Ti2CBi [C2/m] / a learned potential, on a structure that the potential relaxed and DFT didn't / volume by a learned potential, on a structure that it relaxed and DFT didn't: 17.22 Å³ per atom / formation energy by a learned potential, on a structure that it relaxed and DFT didn't: -0.591 eV per atom / energy above rivals by a learned potential, on a structure that it relaxed and DFT didn't: 20 meV per atom
Nd2Cu3Zn3Ge3 [P-62m] / a learned potential, on a structure that the potential relaxed and DFT didn't / volume by a learned potential, on a structure that it relaxed and DFT didn't: 17.63 Å³ per atom / formation energy by a learned potential, on a structure that it relaxed and DFT didn't: -0.428 eV per atom / energy above rivals by a learned potential, on a structure that it relaxed and DFT didn't: 76 meV per atom